Calculations on Y5Ni4AuSnSb4 (I-4) with r2SCAN meta-GGA yield a volume of the conventional unit cell of 660.9 Å³ and a number of formula units Z of 2. Calculations on BaSrHfZrO6 (F-43m, cubic) with SCAN yield a conventional cell volume of 571.1 Å³ and a number of formula units Z of 4. With DFT (PBEsol), we obtain for InGaAl2O6 (P1, triclinic) (remark: doubtful: it relaxed to a cell whose proportions differ from the given one's by over 8%) a unit cell volume of 107.4 Å³ and a number of formula units Z of 1. With HSE06 hybrid DFT, we obtain for LaPdMnGe2 (I-4m2, tetragonal) a cell volume V of 197.4 Å³, a number of atoms in the cell of 10 and a volume per atom of 19.74 Å³. With r2SCAN meta-GGA, we obtain for CeCo12B6 (R-3m, rhombohedral) a volume of the conventional unit cell (hexagonal axes) of 560.3 Å³ and a number of atoms in the cell of 57. With PET-OMat-S (machine-learned potential), we obtain for ordered Sn0.25Ge0.75 (P2/m, monoclinic) a unit cell volume (8 atoms) of 216.9 Å³. With HSE06 hybrid DFT, we obtain for Cs2MoSiN4 (F-43m, cubic) a unit-cell volume of 562.2 Å³, a number of formula units Z of 4 and a volume per atom of 17.57 Å³. Calculations on Co3Ru3In2Al4 (P4/mmm, tetragonal) with r2SCAN meta-GGA yield a unit cell volume (12 atoms) of 163.0 Å³. Calculations on LaAgSn (P63mc) with r2SCAN meta-GGA yield a cell volume (Z = 2) of 160.8 Å³. Calculations on HgBe3S2Te2 (P3m1, trigonal) with DFT (PBEsol) yield a conventional cell volume (8 atoms) of 167.5 Å³. With HSE06 hybrid DFT, we obtain for Cs2Pt3Se4 (Fmmm) a unit cell volume of 1104 Å³ and a number of atoms in the cell of 36. With r2SCAN meta-GGA, we obtain for Na2Mg5(PO4)4 (P-1, triclinic) a unit cell volume (27 atoms) of 302.1 Å³ and a volume per atom of 11.19 Å³. Calculations on NaPb2ReO6 (Fm-3m, cubic) with WC yield a unit cell volume (40 atoms) of 532.2 Å³. Calculations on ZrNbCN (P4/mmm, tetragonal) with optB88-vdW yield a cell volume V (4 atoms) of 47.13 Å³ and a volume per atom of 11.78 Å³. With r2SCAN meta-GGA, we obtain for Si2SnGe (P-4m2) a unit cell volume of 97.22 Å³, a number of formula units Z of 1 and a volume per atom of 24.31 Å³. With DFT (PBE), we obtain for Na2CuSbO4 (P-6m2) a cell volume of 114.7 Å³ and a number of formula units Z of 1. With r2SCAN meta-GGA, we obtain for HgZn3S4 (R3m) a cell volume (hexagonal axes) of 504.7 Å³ and a number of formula units Z of 3. Calculations on PbF2 (Fm-3m) with DFT (PBE) yield a conventional cell volume of 215.5 Å³, a number of formula units Z of 4 and a volume per atom of 17.96 Å³. Calculations on Ac3O4I (P4/mmm, tetragonal) with r2SCAN meta-GGA yield a unit cell volume of 185.8 Å³, a number of formula units Z of 1 and a volume per atom of 23.23 Å³. Calculations on InCuS2 (R-3m) with HSE06 hybrid DFT yield a cell volume V (hexagonal axes) of 274.2 Å³ and a number of atoms in the cell of 12. Calculations on NaCuHgSnSe4 (I-4) with DFT (PBEsol) yield a unit cell volume (16 atoms) of 430.6 Å³. Calculations on Sr2Ca2Bi2S (Fmmm, orthorhombic) with r2SCAN meta-GGA yield a unit cell volume (28 atoms) of 954.9 Å³. Calculations on Na3Au5S4 (Ccc2, orthorhombic) with r2SCAN meta-GGA yield a unit cell volume of 1103 Å³ and a number of formula units Z of 4. Calculations on Mg3Mn2N4 (C2/c, monoclinic) with r2SCAN meta-GGA yield a unit cell volume of 389.5 Å³ and a number of atoms in the cell of 36. Calculations on Ba7LaRh3 (R3m, rhombohedral) with r2SCAN+rVV10 yield a volume of the unit cell (hexagonal axes) of 1452 Å³ and a number of atoms in the cell of 33. With MACE-MPA-0 (machine-learned potential), we obtain for Fe5Rh4Ni (P4/m, tetragonal) a unit cell volume (Z = 1) of 133.5 Å³. Calculations on HfMoCP (P3m1, trigonal) with PW91 yield a unit-cell volume (4 atoms) of 55.44 Å³ and a volume per atom of 13.86 Å³. With r2SCAN meta-GGA, we obtain for NiRh14Al (P4/mmm, tetragonal) a unit cell volume (Z = 1) of 217.0 Å³ and a volume per atom of 13.56 Å³. With r2SCAN meta-GGA, we obtain for Cs2SnI6 (Fm-3m, cubic) a volume of the unit cell (36 atoms) of 1659 Å³. With r2SCAN meta-GGA, we obtain for Sn4S7O (R3, rhombohedral) a conventional cell volume (hexagonal axes, 36 atoms) of 710.5 Å³. Calculations on W2MoSi6 (C222, orthorhombic) with PET-OMat-S (machine-learned potential) yield a unit cell volume of 244.5 Å³ and a number of formula units Z of 2. With r2SCAN+rVV10, we obtain for SnZnSe2 (Pmmn, orthorhombic) a unit cell volume of 208.5 Å³, a number of formula units Z of 2 and a volume per atom of 26.07 Å³.